Calculated properties

| compound | symmetry | functional | result |
|---|---|---|---|
| LaPtIn6 | P4/mmm | r2SCAN meta-GGA | energy above the convex hull 48 meV/atom; cohesion energy 3.49 eV per atom; total DOS at the Fermi energy 0.29 per eV per atom; unenhanced Sommerfeld coefficient γ 5.52 mJ/(mol K²); volumetric mass density 8.43 g/cm³; E_form (SOC) -0.488 eV per atom |
| CrAu4Zn3 | R-3m | r2SCAN meta-GGA | energy above the convex hull 27 meV/atom; cohesion energy 2.88 eV per atom; total DOS at the Fermi energy 0.28 per eV per atom; unenhanced Sommerfeld coefficient γ 5.20 mJ/(mol K²); volumetric mass density 13.53 g/cm³; E_form (SOC) -0.193 eV per atom |
| InSnP14 | Pnma | r2SCAN meta-GGA | cohesion energy 3.33 eV per atom; total DOS at the Fermi energy 0.34 per eV per atom; unenhanced Sommerfeld coefficient γ 13.0 mJ/(mol K²); volumetric mass density 3.09 g/cm³; E_form (SOC) -0.018 eV per atom |
| La4FeOS6 | Cm | r2SCAN meta-GGA | phonon contribution to the entropy (T = 50 K) 49 J/(mol K); phonon contribution to the entropy (T = 100 K) 138 J/(mol K); phonon contribution to the entropy (T = 200 K) 289 J/(mol K); phonon contribution to the entropy (T = 298 K) 395 J/(mol K); phonon contribution to the entropy (T = 600 K) 595 J/(mol K); phonon contribution to the entropy (T = 1000 K) 746 J/(mol K) |